We ran r²SCAN+rVV10 on Sr2PtGaGe2 (P3m1) and found that its volume per atom is 24.3 A^3/atom.

When rutile SnO2 (P42/mnm) (gap: HSE06, wavelength: 589, thickness: 500) is calculated with an independent-particle absorption spectrum (r²SCAN, shifted to HSE06's gap), the theoretical energy of the absorption threshold above the fundamental gap is 0.78 eV, the spread in the absorption edge across light polarizations is 0.67 eV, the α(589 nm) is 0.00 per μm, the theoretical maximum solar cell efficiency for a film 500 nm thick is 0.7 %, the index of refraction n for 589 nm light is 1.98 and the birefringence Δn at 589 nm is 0.074. Experimentally, it has a refractive index of 2 (rutile, approximate) and a size of the birefringence of 0.096 (cassiterite (tetragonal)).

We ran DFT (r2SCAN) on Th3C2N (P-3m1) and found that its heat of formation is -0.88 eV/atom.

When a (001) slab of monoclinic ZrO2 (10.6-Å-thick slab) is calculated with DFT (PBEsol), the CBM depth below vacuum is 3.28 eV. In the lab, ZrO2 (phase not stated) shows a surface electron affinity of 2.4 eV.

We ran DFT (r2SCAN) on Li2PtP (P3m1) and found that its net magnetic moment μ is 0.00 μ_B/atom.

We ran PET-OMAD-S (machine-learned potential) on CuPd3 (Pm-3m) and found that its isotropic shear modulus μ (Hill approximation) is 48.31 GPa, its E_VRH is 133.0 GPa, its largest normal-mode wavenumber at the simulation cell's Brillouin-zone center is 237.8 cm-1, its ΔE_mix vs. Fm-3m Pd and Fm-3m Cu is -52.06 meV per atom, its Poisson's ratio (Voigt–Reuss–Hill average) is 0.377 and its aggregate compressional wave velocity VP is 4.608 km s⁻¹.

We ran PBE+D3(BJ) on an ultrathin sheet of As2Se3 (C2/m) (thickness of 2 layers) and found that its cleavage energy Ecl is 0.51 J m-2.

We ran DFT-LDA on Mg2Pb (Fm-3m) (remark: doubtful) and found that its average DOS within approximately ±0.2 eV of the Fermi level is 0.075 states/eV per atom.